At the r²SCAN level, cubic PtSbP (P2_13) shows a hydrostatic pressure coefficient of the energy gap of 29.2 meV/GPa, a theoretical band gap volume deformation potential of -4.29 eV, a theoretical hydrostatic deformation potential of the lowest direct gap (dE/d ln V) of -1.87 eV and a modulus of hydrostatic compression of 147 GPa.

At the r²SCAN level, monoclinic AgHfGe2O7 (C2) shows a hydrostatic pressure coefficient of the energy gap of 8.1 meV/GPa, a theoretical band gap volume deformation potential of -1.14 eV, a theoretical hydrostatic deformation potential of the lowest direct gap (dE/d ln V) of -1.61 eV, a d ln μ/d ln V of the magnetic moment μ of -0.06 and a modulus of hydrostatic compression of 142 GPa.